First-principles data

Within r2SCAN+rVV10, Cs2NaCmBr6 [Fm-3m] is found to have an electrons per atom (filled shells, Cs 5p) of 6.0, a band centre from the valence band top (filled shells, Cs 5p) of -6.76 eV, an electrons per atom (filled shells, Cm 6d) of 1.8, an electrons per atom (filled shells, Cm 5f) of 7.1, a band centre from the valence band top (filled shells, Cm 5f) of -1.58 eV and an electrons per atom (filled shells, Br 4p) of 5.5.

In2AlF5 [P4/mmm] was studied in r²SCAN, where its electrons per atom (filled shells, F 2p) equals 5.7 and its band centre from the valence band top (filled shells, F 2p) equals -4.20 eV.

Within r²SCAN, LaEuAu2 [P2_1/m] is found to have an electrons per atom (filled shells, La 5d) of 2.2, a band centre from the Fermi level (filled shells, La 5d) of -2.28 eV, an electrons per atom (filled shells, La 4f) of 0.2, a band centre from the Fermi level (filled shells, La 4f) of -2.51 eV, an electrons per atom (filled shells, Eu 5d) of 1.6 and a band centre from the Fermi level (filled shells, Eu 5d) of -2.59 eV.

NiPS [Pbcn] was studied in r2SCAN+rVV10, where its electrons per atom (filled shells, Ni 3d) equals 8.8, its band centre from the valence band top (filled shells, Ni 3d) equals -1.84 eV, its electrons per atom (filled shells, P 3p) equals 3.3, its band centre from the valence band top (filled shells, P 3p) equals -4.82 eV, its electrons per atom (filled shells, S 3p) equals 4.5 and its band centre from the valence band top (filled shells, S 3p) equals -4.23 eV.

Within r2SCAN+rVV10, C4H10TeS2Br4 [P1] is found to have an electrons per atom (filled shells, C 2p) of 3.4, an electrons per atom (filled shells, H 1s) of 0.6, a band centre from the valence band top (filled shells, H 1s) of -5.41 eV, an electrons per atom (filled shells, Te 5s) of 2.0, a band centre from the valence band top (filled shells, Te 5s) of -10.96 eV and an electrons per atom (filled shells, Te 5p) of 2.9.

Y2Rh5ZnGe2 [P4/mbm] was studied in r²SCAN, where its electrons per atom (filled shells, Y 4d) equals 2.0, its band centre from the Fermi level (filled shells, Y 4d) equals -3.11 eV, its electrons per atom (filled shells, Rh 4d) equals 8.4, its band centre from the Fermi level (filled shells, Rh 4d) equals -2.69 eV, its electrons per atom (filled shells, Zn 3d) equals 10 and its band centre from the Fermi level (filled shells, Zn 3d) equals -6.96 eV.

Ba2Ga3Si [Fmmm] was studied in r²SCAN, where its electrons per atom (filled shells, Ba 5p) equals 6.0, its band centre from the Fermi level (filled shells, Ba 5p) equals -13.70 eV, its electrons per atom (filled shells, Ga 4s) equals 1.1, its band centre from the Fermi level (filled shells, Ga 4s) equals -6.56 eV, its electrons per atom (filled shells, Ga 4p) equals 2.6 and its band centre from the Fermi level (filled shells, Ga 4p) equals -2.37 eV.

U2AsON [P3m1] was studied in r²SCAN, where its electrons per atom (filled shells, U 6d) equals 1.9, its band centre from the Fermi level (filled shells, U 6d) equals -4.20 eV, its electrons per atom (filled shells, U 5f) equals 2.8, its band centre from the Fermi level (filled shells, U 5f) equals -1.10 eV, its electrons per atom (filled shells, As 4s) equals 1.4 and its band centre from the Fermi level (filled shells, As 4s) equals -10.47 eV.

Within r2SCAN+U, CsYPuI6 [P312] is found to have an electrons per atom (filled shells, Cs 5p) of 6.0, a band centre from the valence band top (filled shells, Cs 5p) of -10.26 eV, an electrons per atom (filled shells, Y 4d) of 1.7, an electrons per atom (filled shells, Pu 6d) of 1.5, an electrons per atom (filled shells, Pu 5f) of 5.9 and a band centre from the valence band top (filled shells, Pu 5f) of -0.42 eV.

PbUF6 [Fm-3m] was studied in r2SCAN+U, where its electrons per atom (filled shells, U 5f) equals 2.7, its band centre from the valence band top (filled shells, U 5f) equals -1.21 eV, its electrons per atom (filled shells, F 2p) equals 5.5 and its band centre from the valence band top (filled shells, F 2p) equals -4.91 eV.

Within r²SCAN, Ca2Cu3Al9 [C2/c] is found to have an electrons per atom (filled shells, Cu 3d) of 9.7, a band centre from the Fermi level (filled shells, Cu 3d) of -4.43 eV, an electrons per atom (filled shells, Al 3p) of 2.4 and a band centre from the Fermi level (filled shells, Al 3p) of -4.00 eV.

Within r²SCAN, MnAsSe [Pmn2_1] is found to have an electrons per atom (filled shells, Mn 3d) of 5.4, a band centre from the Fermi level (filled shells, Mn 3d) of -3.66 eV, an electrons per atom (filled shells, As 4s) of 1.8, a band centre from the Fermi level (filled shells, As 4s) of -11.09 eV, an electrons per atom (filled shells, As 4p) of 3.6 and a band centre from the Fermi level (filled shells, As 4p) of -3.50 eV.